Computed values

## Sc₃Ru₂Ir [#164]
r2SCAN meta-GGA results
absorption of a small sphere in water (400 to 700 nm): 15 μm²/μm³
absorption of a small sphere in water (700 to 1350 nm): 10 μm²/μm³

## V10Ge3Si3 [Fmm2], (113) surface
r2SCAN meta-GGA results
surface energy: 2.12 J/m²

## Sn₃TeSe₈ [#166]
r2SCAN+rVV10 results
bulk modulus: 30 GPa

## BeCdSi2Sb4 [I-4]
Boltzmann equation in r2SCAN results
ratio of the best direction's lattice thermal conductivity to the worst's at 300 K by the Boltzmann equation in r2SCAN: 1.29
lattice thermal conductivity in its worst direction at 300 K by the Boltzmann equation in r2SCAN: 12.55 W/(m K)
mean width of the phonons, as a share of their frequency, in r2SCAN at 300 K: 0.5 %
mean lattice thermal conductivity at 300 K by the Boltzmann equation in r2SCAN: 14.93 W/(m K)

## BP(111)A (F4̄3m) with a SiC(111)B (F4̄3m) overlayer, coincidence cell 3
r2SCAN+rVV10 results
work of separation: 5.77 J/m²
shortest distance across: 1.70 Å

## TaMnGe [#189]
r2SCAN meta-GGA results
remark: the magnetic order is undecided
net moment: 0.27 μB per atom

## Zn₂SnTe₄ [#111]
r2SCAN+rVV10 results
states at the Fermi level: 0.005 per eV per atom

## C32H28Cu2N4O12 [P-1]
r2SCAN+rVV10 results
net moment: 0.01 μB per atom

## ordered Hf₀.₇₅Zr₀.₂₅Al₂ [#160]
r2SCAN meta-GGA results
states at Fermi level with spin-orbit coupling: 0.23 per eV per atom
cohesive energy with spin-orbit coupling: 4.90 eV/atom

## ordered Rb₁.₅K₀.₅TlH₃ [#164]
r2SCAN meta-GGA results
volume: 23.1 Å³ per atom

## Cs2KMnCl6 [I4/mmm]
HSE06 hybrid DFT results
computed band gap: 1.67 eV

## CaY₂Au₃ [#123]
r2SCAN meta-GGA results
energy of formation: -0.90 eV per atom

## VRuRhGa [#216]
r2SCAN meta-GGA results
mean Bader charge (V): 1.21 e
mean Bader charge (Ru): -0.76 e
mean Bader charge (Rh): -0.89 e
mean Bader charge (Ga): 0.44 e

## langasite-type Sr₃Ga₃TaSi₂O₁₄, conduction-band electrons
HSE06 with spin–orbit coupling results
Seebeck coefficient at 600 K (doping 1e+18 per cm³): -549 μV/K
Seebeck coefficient at 600 K (doping 1e+19 per cm³): -353 μV/K
Seebeck coefficient at 600 K (doping 1e+20 per cm³): -176 μV/K
Seebeck coefficient at 600 K (doping 1e+21 per cm³): -63 μV/K

## KNCO [R3m]
vdW-DF2 results
volume: 20.0 Å³ per atom

## SrAgZnAl₂ [#44]
PET-MAD-S 1.6 (machine-learned potential) results
shear modulus (Hill average): 28.49 GPa
Young's modulus (Hill average): 72.89 GPa
Poisson's ratio (Hill average): 0.279
longitudinal speed of sound in a polycrystal: 4.359 km/s
transverse speed of sound in a polycrystal: 2.413 km/s
elastic Debye temperature: 288.4 K